First-principles data

Calculations on NaTi2I6 (C2) with HSE06 hybrid DFT yield a largest sphere-integrated Ti moment magnitude of 1.65 Bohr magnetons.
Calculations on BaFeSi4O10 (P4/nmm) with HSE06 hybrid DFT yield a largest sphere-integrated Fe moment magnitude of 3.45 Bohr magnetons.
With HSE06 hybrid DFT, we obtain for BaAg3F6 (Cmmm) a largest sphere-integrated Ag moment magnitude of 0.55 Bohr magnetons and a largest sphere-integrated F moment magnitude of 0.10 Bohr magnetons.
With HSE06 hybrid DFT, we obtain for FrMn2O4 (P-1) a largest sphere-integrated Mn moment magnitude of 3.32 Bohr magnetons.
With HSE06 hybrid DFT, we obtain for La16Ni8O33 (I-4) a largest sphere-integrated Ni moment magnitude of 1.57 Bohr magnetons.
Calculations on Na8Mn4O11 (P1) with HSE06 hybrid DFT yield a largest sphere-integrated Mn moment magnitude of 3.23 Bohr magnetons.
With HSE06 hybrid DFT, we obtain for ZnNiF4 (P-1) a largest sphere-integrated Ni moment magnitude of 1.74 Bohr magnetons.
With HSE06 hybrid DFT, we obtain for Cu3V2O9(O2) (C2/m) a largest sphere-integrated Cu moment magnitude of 0.73 Bohr magnetons and a largest sphere-integrated O moment magnitude of 0.57 Bohr magnetons.
With HSE06 hybrid DFT, we obtain for CeTaN2S (P4mm) a largest sphere-integrated Ce moment magnitude of 0.92 Bohr magnetons.
With HSE06 hybrid DFT, we obtain for RbMnI2Cl (P4/mmm) a largest sphere-integrated Mn moment magnitude of 4.41 Bohr magnetons.
With HSE06 hybrid DFT, we obtain for Rb2KPdO2 (Pnnm) a largest sphere-integrated Pd moment magnitude of 0.51 Bohr magnetons and a largest sphere-integrated O moment magnitude of 0.21 Bohr magnetons.
Calculations on Tl2NiBr5 (I4mm) with HSE06 hybrid DFT yield a largest sphere-integrated Ni moment magnitude of 1.26 Bohr magnetons.
With HSE06 hybrid DFT, we obtain for LiMnFeF6 (P321) a largest sphere-integrated Mn moment magnitude of 4.23 Bohr magnetons and a largest sphere-integrated Fe moment magnitude of 4.12 Bohr magnetons.
With HSE06 hybrid DFT, we obtain for Ti2F13 (P-1) a largest sphere-integrated F moment magnitude of 0.25 Bohr magnetons.
With HSE06 hybrid DFT, we obtain for PbCuP2O7 (P21/c) a largest sphere-integrated Cu moment magnitude of 0.79 Bohr magnetons.
Calculations on LaCrWO6 (P-31c) with HSE06 hybrid DFT yield a largest sphere-integrated Cr moment magnitude of 2.45 Bohr magnetons.
Calculations on Mn2CrV3(PO4)6 (P1) with HSE06 hybrid DFT yield a largest sphere-integrated Mn moment magnitude of 4.37 Bohr magnetons, a largest sphere-integrated Cr moment magnitude of 2.41 Bohr magnetons and a largest sphere-integrated V moment magnitude of 1.51 Bohr magnetons.
With HSE06 hybrid DFT, we obtain for C4H12Cl2CuN20 (P4nc) a largest sphere-integrated Cu moment magnitude of 0.76 Bohr magnetons.
With HSE06 hybrid DFT, we obtain for Ti4SnTe8 (R-3m) a largest sphere-integrated Ti moment magnitude of 0.71 Bohr magnetons.
Calculations on TlMg(SO4)2 (R-3) with HSE06 hybrid DFT yield a largest sphere-integrated Tl moment magnitude of 0.32 Bohr magnetons.
Calculations on SrFe2(PO4)2·2H2O (C2/m) with HSE06 hybrid DFT yield a largest sphere-integrated Fe moment magnitude of 3.47 Bohr magnetons.
Calculations on Ti2O3 (titanium sesquioxide) (Cm) with HSE06 hybrid DFT yield a largest sphere-integrated Ti moment magnitude of 0.67 Bohr magnetons.
Calculations on Na2SrMnV2O8 (P2_1/c) with HSE06 hybrid DFT yield a largest sphere-integrated Mn moment magnitude of 4.19 Bohr magnetons.
Calculations on Li2AgGeF8 (Cmmm) with HSE06 hybrid DFT yield a largest sphere-integrated Ag moment magnitude of 0.59 Bohr magnetons and a largest sphere-integrated F moment magnitude of 0.11 Bohr magnetons.
Calculations on Na4CoPd3O8 (C2/m) with HSE06 hybrid DFT yield a largest sphere-integrated Co moment magnitude of 1.15 Bohr magnetons.
Calculations on K6Co2O5 (P4_2/mnm) with HSE06 hybrid DFT yield a largest sphere-integrated Co moment magnitude of 2.39 Bohr magnetons and a largest sphere-integrated O moment magnitude of 0.16 Bohr magnetons.
Calculations on NaTl2TiCl6 (P-1) with HSE06 hybrid DFT yield a largest sphere-integrated Ti moment magnitude of 0.82 Bohr magnetons.
Calculations on TmYCr2O8 (F222) with HSE06 hybrid DFT (remark: 4f moments left out) yield a largest sphere-integrated Cr moment magnitude of 0.79 Bohr magnetons.
With HSE06 hybrid DFT, we obtain for RbKFeBr4 (P-1) a largest sphere-integrated Fe moment magnitude of 3.53 Bohr magnetons.
Calculations on K3Na3CuBr8 (C2/m) with HSE06 hybrid DFT yield a largest sphere-integrated Cu moment magnitude of 0.63 Bohr magnetons.
With HSE06 hybrid DFT, we obtain for CmV(PO4)2 (C2) a largest absolute value of the integrated magnetization in a Cm atomic sphere of 6.52 Bohr magnetons and a largest sphere-integrated V moment magnitude of 1.51 Bohr magnetons.